Computed values

Ta4RhSi (space group P4/mcc) was studied in r²SCAN, where its average interband contribution to Im(ε) in the 800–2500 nm range equals 44.
Pd7AgGa2 (space group I4/mmm) was studied in r²SCAN, where its average interband contribution to Im(ε) in the 800–2500 nm range equals 32.
BaRhIrB2 (space group I-4m2) was studied in r²SCAN, where its average interband contribution to Im(ε) in the 800–2500 nm range equals 16.
Within r²SCAN, Nb3CrMn2 (space group P4/mmm) is found to have an average interband contribution to Im(ε) in the 800–2500 nm range of 28.
MgZr6Sb2 (space group P-62m) was studied in r²SCAN, where its average interband contribution to Im(ε) in the 800–2500 nm range equals 30.
Within r²SCAN, ZrMo2Al4 (space group I4/mmm) is found to have an average interband contribution to Im(ε) in the 800–2500 nm range of 43.
Within r²SCAN, CaRu2SiAs (space group I4mm) is found to have an average interband contribution to Im(ε) in the 800–2500 nm range of 16.
Within r²SCAN, NbNiB (space group Cmcm) is found to have an average interband contribution to Im(ε) in the 800–2500 nm range of 38.
Within r²SCAN, Sc3MgNi8 (space group R3m) is found to have an average interband contribution to Im(ε) in the 800–2500 nm range of 53.
Zr5O2N (space group C2/c) was studied in r²SCAN, where its average interband contribution to Im(ε) in the 800–2500 nm range equals 30.
Within r²SCAN, Sr2Au6Zn3 (space group R-3c) is found to have an average interband contribution to Im(ε) in the 800–2500 nm range of 35.
Within r2SCAN+rVV10, Ba2Sc2Bi2As (space group I4/mmm) is found to have an average interband contribution to Im(ε) in the 800–2500 nm range of 9.1.
YRh2Sn (space group P4/mmm) was studied in r²SCAN, where its average interband contribution to Im(ε) in the 800–2500 nm range equals 25.
Within r²SCAN, La6Ir4Pd (space group I-42m) is found to have an average interband contribution to Im(ε) in the 800–2500 nm range of 30.
Within r²SCAN, CuAu4Zn3 (space group I4/mmm) is found to have an average interband contribution to Im(ε) in the 800–2500 nm range of 12.
CuAu7Ga2Sb2 (space group I4/mmm) was studied in r²SCAN, where its average interband contribution to Im(ε) in the 800–2500 nm range equals 54.
Within r²SCAN, CuMg3O4 (space group Pm-3m) is found to have an average interband contribution to Im(ε) in the 800–2500 nm range of 7.4.
Within r²SCAN, ScHf5Fe6 (space group Immm) is found to have an average interband contribution to Im(ε) in the 800–2500 nm range of 14.
ScNi4Ga8 (space group I4/mmm) was studied in r²SCAN, where its average interband contribution to Im(ε) in the 800–2500 nm range equals 37.
Within r²SCAN, Pt2TiAl (space group I4/mmm) is found to have an average interband contribution to Im(ε) in the 800–2500 nm range of 21.
ScZr2Pt9 (space group P4/mmm) was studied in r²SCAN, where its average interband contribution to Im(ε) in the 800–2500 nm range equals 16.
Mo4Zn5 (space group I4/mmm) was studied in r²SCAN, where its average interband contribution to Im(ε) in the 800–2500 nm range equals 35.
BaZrAs2 (space group R-3m) was studied in r2SCAN+rVV10, where its average interband contribution to Im(ε) in the 800–2500 nm range equals 13.
Within r²SCAN, Mg2Au3Ga (space group P-3m1) is found to have an average interband contribution to Im(ε) in the 800–2500 nm range of 52.